First-principles data

[HSE] Ga2AlNP2 in I-4m2, (100) surface, 7.3 Å film: surface ionization energy = 5.59 eV
[HSE] VP2O7 in P21, (10-1) surface, ending in O (out of 3 O) over O, P2O, 2 O (out of 3 O) and O, from the bulk band edges: surface ionization energy = 11.25 eV
[HSE] Y2(CO3)2(C2O4)·2H2O (010) in Cmcm, No. 63, outermost layer a half-occupied layer of O, subsurface C, from the bulk band edges: surface ionization energy = 9.27 eV
[r2SCAN+SOC] In5NP2Sb2 (11-20) in R3m, No. 160, 8.4 Å film: surface ionization energy = 5.03 eV
[HSE] Hf3ZrO8 in I-42m, (112) surface, ending in 2 O over 2 O and Hf3Zr, from the bulk band edges: surface ionization energy = 8.23 eV
[r²SCAN] Zn2CdMgSe4 (102) in I-42m, No. 121: surface ionization energy = 6.10 eV
[HSE] Ir3LaSi7 (11-23) in R-3c, No. 167, outermost layer La, subsurface Si, from the bulk band edges: surface ionization energy = 3.09 eV
[r2SCAN+rVV10] SrSn2Se5 in Pbam, (201) surface: surface ionization energy = 5.73 eV
[r²SCAN] Li3WO5H (010) in P-1, No. 2: surface ionization energy = 6.85 eV
[r²SCAN] BeWN2 in R3m, (11-20) surface: surface ionization energy = 4.22 eV
[HSE] magnesium pyrovanadate (Mg2V2O7) in C2/m, No. 12, (110) facet, 10.1 Å film: surface ionization energy = 8.64 eV
[r2SCAN+SOC] ScY2N3 (010) in Immm, No. 71, 7.1 Å film: surface ionization energy = 3.32 eV
[HSE] Bi4O7 (100) in P-1, No. 2, outermost layer a half-occupied layer of Bi2O2, subsurface BiO2, from the bulk band edges: surface ionization energy = 5.42 eV
[r²SCAN] NiNa2RbO2 (101) in I4/mmm, No. 139, outermost layer a half-occupied layer of Rb, subsurface Na, from the bulk band edges (remark: The ionisation energy lies outside the usual range, so it may be wrong): surface ionization energy = 1.00 eV
[r²SCAN] HfRb2O3 (100) in Cmc2_1, No. 36: surface ionization energy = 3.77 eV
[HSE] Zn5TeSe4 (1110) in I-4m2, No. 119, outermost layer Zn5TeSe4, subsurface Zn5TeSe4, from the bulk band edges: surface ionization energy = 5.95 eV
[r²SCAN] Na2MnN4H8 (10-1) in P2_1/c, No. 14, outermost layer H, subsurface H and Mn, from the bulk band edges: surface ionization energy = 3.11 eV
[r²SCAN] In2BaAs2 (210) in P2/m, No. 10: surface ionization energy = 3.67 eV
[HSE] Mg5SrP4 (10-10) in P-3m1, No. 164, outermost layer a half-occupied layer of Mg2P2, subsurface a half-occupied layer of Mg2P2 and SrMg, from the bulk band edges: surface ionization energy = 5.41 eV
[r2SCAN+D3(BJ)-ATM] RbSr2TaO5 in Immm, (010) surface, 9.4 Å film: surface ionization energy = 4.99 eV
[HSE] TlBi2Cl7 in P-1, (100) surface, ending in Cl over Tl and Cl, from the bulk band edges: surface ionization energy = 7.41 eV
[r²SCAN] TiBi2O5 (310) in Cmc2_1, No. 36: surface ionization energy = 7.01 eV
[HSE] ZrBa3S5 (110) in I4/mcm, No. 140, outermost layer Ba2S2, subsurface BaS2, from the bulk band edges: surface ionization energy = 4.93 eV
[r2SCAN+rVV10] InSb3S6 (10-1) in P2_1/m, No. 11, outermost layer S (out of SbS), subsurface In and S, from the bulk band edges: surface ionization energy = 6.07 eV
[r²SCAN] ReNd3O7 (101) in Cmcm, No. 63, outermost layer a half-occupied layer of O, subsurface O and O, from the bulk band edges (remark: 4f levels left out): surface ionization energy = 3.86 eV
[HSE] SnAg2BaS4 (010) in I222, No. 23, outermost layer 2 S, subsurface BaAg2Sn, from the bulk band edges: surface ionization energy = 5.55 eV
[TASK] Mo2SSeTe2, neutral missing tellurium atom (site 2 of 2) in a sheet, 36-atom cell (remark: doubtful): ionization energy = 5.19 eV
[r²SCAN] BGO (bismuth germanate), (100) facet, outermost layer a half-occupied layer of Ge, subsurface 2 O, from the bulk band edges: surface ionization energy = 6.55 eV
[r²SCAN] Au3BiO6 (11-20) in R3m, No. 160: surface ionization energy = 7.25 eV
[HSE] KYSe2O6 (001) in Pnma, No. 62, outermost layer 2 O, subsurface Se and Y, from the bulk band edges: surface ionization energy = 7.00 eV
[r²SCAN] Al6Sr2O11 (010) in Pnnm, No. 58, outermost layer O, subsurface Al2O2, from the bulk band edges: surface ionization energy = 6.64 eV
[HSE] LaTaON2 in Fmmm, (001) surface, ending in LaN over TaON, from the bulk band edges: surface ionization energy = 3.10 eV